Calculated properties

SnSiAlOx glass (Sn:Si:Al = 80:12:8) by r²SCAN+rVV10 (remark: a learned potential made the glass; this method failed its lab check; its conductivities tend to be low) -> Allen-Feldman thermal conductivity at 300 K 0.756 W/(m K), thermal diffusivity at 300 K 0.314 mm²/s
Zr3S4Te2 in #156, -3% (0001) biaxial strain, out-of-plane dimension fixed by optB88-vdW -> density of states within about 0.2 eV of the Fermi level 0.277 states/eV per atom
Sr2RuIrIn4 in Amm2 by DFT (r2SCAN) -> permittivity at 633 nm (ε1) -2.9, permittivity at 633 nm (ε2) 15
Pb2In8Tl in #139 by PBEsol with the coupling to phonons -> Sommerfeld coefficient γ 24.47 mJ/(mol K²)
Ca2Rh4Sb3As in P-4m2 by DFT (r2SCAN) -> quadrupole coupling size (As) 73.7 MHz, highest NQR line (As) 36.9 MHz
AgBa3SbO6 in #167 by hybrid DFT (HSE06) -> electronic permittivity 3.81, refractive index 1.95, birefringence 0.066, reflectance below the gap 0.104, electronic polarisability 21.4 Å³ per formula unit
Ga2GeS4 in #66 by DFT (r2SCAN) -> mean electron mass 0.62 electron masses
GaLa5Se8 in #82 by DFT (r2SCAN) (remark: signs depend on the cell's orientation) -> second-harmonic coefficient (d14) 10.4 pm/V, second-harmonic coefficient (d31) 2.31 pm/V
VBi in Pmma by r²SCAN+rVV10 -> plasma frequency 2.63 eV, rms Fermi velocity 3.63 ×10⁵ m/s, resistivity times mean free path 28.2 ×10⁻¹⁶ Ω m², lowest plasma frequency 1.61 eV, highest plasma frequency 3.14 eV, resistivity times mean free path along best axis 20.6 ×10⁻¹⁶ Ω m²
Fr2PoBr6 in #225 by r²SCAN+rVV10 -> distance to the next valence band 0.08 eV
(001)-oriented WNb4Si3 surface in #140 by DFT (r2SCAN) -> surface energy 2.42 J/m²
CuAsS2 in #33 by r²SCAN shifted to the HSE06 gap -> computed onset above band gap 0.03 eV, onset of direct absorption at 10 per μm 1.82 eV, direct absorption at 589 nm 17 per μm, efficiency of an ideal solar cell 0.5 μm thick by direct absorption 31.8 %
Al2Pt3Pd3 in #47 by DFT (r2SCAN) -> interband ε2 (3 eV) 15, interband ε2 (5 eV) 5.2
Ba4SnTeI2 in P2/m by r²SCAN+rVV10 -> mean Bader basin volume (Ba) 31.9 Å³, mean Bader basin volume (Sn) 62.0 Å³, mean Bader basin volume (Te) 57.1 Å³, mean Bader basin volume (I) 57.5 Å³
gold(III) phosphate (AuPO4) in #15 by Boltzmann equation in r²SCAN -> share of the lattice thermal conductivity that is tunnelling between modes at 300 K by the Boltzmann equation in r2SCAN 1.59 %, ratio of the best direction's lattice thermal conductivity to the worst's at 300 K by the Boltzmann equation in r2SCAN 3.18, lattice thermal conductivity in its worst direction at 300 K by the Boltzmann equation in r2SCAN 5.49 W/(m K), mean width of the phonons, as a share of their frequency, at 300 K by the Boltzmann equation in r2SCAN 1.32 %, mean lattice thermal conductivity in r2SCAN at 300 K 11.9 W/(m K)
MgGeF4 in #5 by r²SCAN+rVV10 and r²SCAN -> electron Frohlich coupling 6.17, hole Frohlich coupling 8.18, mean longitudinal polar phonon 50 meV